PET-OMat-S (machine-learned potential) predicts that N substituting for Se in 1T-VSe2 (P-3m1) (1 in 18) (remark: doubtful: it includes the strain energy of another functional's geometry) has a substitutional energy of 0.42 eV. r2SCAN predicts that Mn substituting for Rh in Hf3Rh2PdGaAl2 (Cm) (1 in 6) has a substitutional energy of 2.24 eV. LDA gives Sb at a substitutional site in fcc Pd (site fraction 1/27) a substitutional energy of -2.06 eV. PBEsol gives a Sn-for-Mg substitution (site 1 of 3) in monoclinic AlMg₅Ca₆ (C2/m) (site fraction 1/10) a substitutional energy of -1.41 eV. WC predicts that a Lu-for-Pt substitution in half-Heusler PtTiGe (F4̄3m) (site fraction 1/8) (remark: doubtful: it includes the strain energy of another functional's geometry) has a substitutional energy of 1.80 eV. r2SCAN+rVV10 gives a Hf-for-Ti substitution in tetragonal Ga₂Cu₄MnTi (P4/mmm) (site fraction 1/4) a substitutional energy of 0.09 eV. PBEsol predicts that Y substituting for Sr (16-fold site) in Sr3Ag11 (C2/m) (1 in 6) has a substitutional energy of -0.03 eV. HSE06 gives a Mo-for-Co substitution in orthorhombic NiCoSi (Pnma) (site fraction 1/8) (remark: doubtful: it includes the strain energy of another functional's geometry) a substitutional energy of 0.39 eV.